DFT results

When Y4PtZn (F-43m) is calculated with r2SCAN meta-GGA, the abs. cross section per particle volume (small sphere in water, 400–700 nm) is 18 μm²/μm³ and the abs. cross section per particle volume (small sphere in water, 700–1350 nm) is 5.7 μm²/μm³.
We ran GGA-PBEsol on CaCoH6Na (F-43m, no. 216) and found that its heat of formation is -0.46 eV atom⁻¹.
We ran DD-RSH-CAM on F substituting for O (F_O) in palladium iodate (Pbca, no. 61) (multiplicity 8, Wyckoff letter c, fractional position 0.24, 0.72, 0.29) and found that its (+1/0) donor level above the valence band is 2.26 eV, its (+1/0) donor level below the conduction band is 2.04 eV, its (0/-1) acceptor level above the valence band is 2.48 eV and its (0/-1) acceptor level below the conduction band is 1.83 eV.
When a PS4SnTl(100) slab (Pna2_1, no. 33) (S-terminated, with S and Tl beneath) is calculated with r2SCAN+rVV10, the surface energy is 0.31 J/m2.